DFT results

DFT-r2SCAN run on HfZr2Ti (I-4m2) (remark: metallic, and in good metals electrons carry most of the heat) finished: Pugh's ratio B/G = 2.81, longitudinal acoustic velocity = 4.15 km/s, transverse sound velocity = 2.04 km/s, Debye-averaged speed of sound = 2.29 km/s, Debye temperature (Θ_D) = 245 K, lower limit of lattice thermal conductivity = 0.59 W m⁻¹ K⁻¹